DFT results

Formula	Space group	Functional	Result
zirconium titanium platinum selenide (ZrTiPtSe6)	No. 156	rVV10	cell volume (Z = 1) 212.7 Å³; volume per atom 23.63 Å³
lanthanum iron germanide (La2Fe3Ge5)	No. 72	GGA-PBE	volume of the conventional unit cell 717.2 Å³; number of formula units Z 4